{"formula": "NiBSe3", "sg": "C2/m", "xc": "r²SCAN+rVV10", "phonon free energy at 50 K [meV/atom]": 50, "phonon free energy at 100 K [meV/atom]": 48, "phonon free energy at 200 K [meV/atom]": 34, "phonon free energy at 298 K [meV/atom]": 12, "phonon free energy at 600 K [meV/atom]": -97, "phonon free energy at 1000 K [meV/atom]": -298}